Calculated properties

r2SCAN meta-GGA run on KAcO2 [R-3m] finished: cell volume (hexagonal axes, Z = 3) = 241.9 Å³
HSE06 hybrid DFT run on Pd2B [I4/mcm] finished: unit-cell volume = 139.6 Å³, number of atoms in the cell = 12
PBE+D3+U run on Zn2SeTe [P3m1] finished: unit cell volume = 100.8 Å³, number of atoms in the cell = 4
HSE06 hybrid DFT run on Na2Al2O(BO3)2 [P-3m1] finished: conventional cell volume (Z = 1) = 186.4 Å³
HSE06 hybrid DFT run on CdPbP2 [I-42d] finished: unit-cell volume (Z = 4) = 429.2 Å³, volume per atom = 26.82 Å³
GGA-PBE run on C2GeSi5 [Cm] finished: unit cell volume = 247.7 Å³, number of formula units Z = 2
MACE-MPA-0 (machine-learned potential) run on Ni2Sn3 [P-3m1] finished: cell volume V = 97.03 Å³, number of formula units Z = 1, volume per atom = 19.41 Å³
r2SCAN+SOC run on Mo finished: volume of the conventional unit cell (2 atoms) = 31.37 Å³
r2SCAN meta-GGA run on BePb3S4 [P-43m] finished: unit cell volume (8 atoms) = 230.7 Å³
r2SCAN+rVV10 run on GaGeAs2 [P-3m1] finished: unit cell volume (8 atoms) = 187.8 Å³
GGA-PBE run on Nb3Pd4Sb4 [P-43m] finished: volume of the conventional unit cell = 244.2 Å³, number of atoms in the cell = 11, volume per atom = 22.20 Å³
r2SCAN meta-GGA run on Si6P [Pnma] finished: conventional cell volume = 545.7 Å³, number of atoms in the cell = 28
GGA-PBEsol run on In3Ga5C6 [Pm] finished: unit-cell volume = 200.2 Å³, number of formula units Z = 1
r2SCAN+rVV10 run on 2H-MoTe2 [P63/mmc] finished: unit-cell volume = 154.1 Å³, number of formula units Z = 2
r2SCAN meta-GGA run on ScTeS [C2/m] finished: conventional cell volume = 341.3 Å³, number of formula units Z = 4
r2SCAN+rVV10 run on Mo3CoP4 [Pm] finished: unit-cell volume = 110.9 Å³, number of formula units Z = 1